| compound | space group | theory | remark | mixing energy relative to Pt3SSe5 and Pt3STe5 in the R3 structure [meV per atom] |
|---|---|---|---|---|
| Pt3STe3Se2 | R3 | DFT-r2SCAN | doubtful: it includes the strain energy of another functional's geometry | 14.56 |